r2SCAN+rVV10 gives NiSiS3 in C2/m a density of 3.105 g/cm³, a mean distance to the nearest neighbour of 2.147 Å, a lattice constant a of 13.94 Å, a lattice constant b of 3.293 Å, a lattice constant c of 8.816 Å and a β of the conventional cell of 104.7 °.

r2SCAN with spin–orbit coupling predicts that holes in B2 RhGa in Pm-3m (remark: The undoped crystal's own electrons and holes change the coefficient by 10 μV/K or more up to 10²¹ per cm³ at 300 K, up to 10²¹ at 600 K and up to 10²¹ at 900 K, and the second set's often at heavier doping and lower temperature too. Those values, of which some even have their sign reversed, hang on the overlap, and on giving electrons and holes the same relaxation time. HSE06 gives these bands no gap) has a Seebeck coefficient at 600 K (doping 1e+18 per cm³) of -9 μV/K, a Seebeck coefficient at 600 K (doping 1e+19 per cm³) of -9 μV/K, a Seebeck coefficient at 600 K (doping 1e+20 per cm³) of -9 μV/K and a Seebeck coefficient at 600 K (doping 1e+21 per cm³) of -8 μV/K.

PBEsol predicts that Al2B5N6P in R3m (+1.5% biaxial strain in the (0001) plane) has a lowest optical phonon at the zone centre (negative if imaginary) of 109.0 cm⁻¹.

r2SCAN+rVV10 shifted to the HSE06 gap gives PuCs2O2Cl4 in C2/m a refractive index at long wavelengths of 1.76, an electronic permittivity of 3.09, a refractive index at 589 nm of 1.80, a birefringence at long wavelengths of 0.021, a birefringence at 589 nm of 0.038 and a Abbe number of 19.